Simulation summary

Q: What does r²SCAN give for Hf4GeP (P4/mcc)?
A: The mean imaginary part of the interband dielectric function from 800 to 2500 nm is 26.

Q: What does r²SCAN give for Hf3NiAl3Ge2 (P-62m)?
A: The mean imaginary part of the interband dielectric function from 800 to 2500 nm is 31.

Q: What does r²SCAN give for La4Ni3Si (Pmm2)?
A: The mean imaginary part of the interband dielectric function from 800 to 2500 nm is 35.

Task: estimate the r2SCAN+rVV10 result for TiTaSe (P4/nmm).
Answer: mean imaginary part of the interband dielectric function from 800 to 2500 nm 23

Task: estimate the r²SCAN result for MgPdAu4 (C2/m).
Answer: mean imaginary part of the interband dielectric function from 800 to 2500 nm 25

Task: estimate the r²SCAN result for ScMnCoB2 (I-4m2).
Answer: mean imaginary part of the interband dielectric function from 800 to 2500 nm 36

Task: estimate the r²SCAN result for MnFe (P4/mmm).
Answer: mean imaginary part of the interband dielectric function from 800 to 2500 nm 28

Task: estimate the r²SCAN result for LiNpCu2P2 (P-3m1).
Answer: mean imaginary part of the interband dielectric function from 800 to 2500 nm 12